- Ba3Sr3As2P4 [P-62m], (11-20) slab, terminated by half a layer of Sr, with 2 Ba beneath, from the bulk band edges: HSE06 hybrid DFT surface electron affinity 1.70 eV
- Rb2TeBr4I2 [I4/m], (101) slab, t_film = 19.1 Å: DFT (PBEsol) surface electron affinity 4.13 eV